DFT-r2SCAN gives Au2SrY2 in P4/mbm a daylight through a 10 nm film of 39 %, a width of hyperbolic range of 0.00 eV and a mean interband ε2 from 800 to 2500 nm of 37.

DFT-r2SCAN gives BiO8TeY2 in Cmmm a daylight through a 10 nm film of 87 %, a width of hyperbolic range of 1.27 eV and a mean interband ε2 from 800 to 2500 nm of 0.10.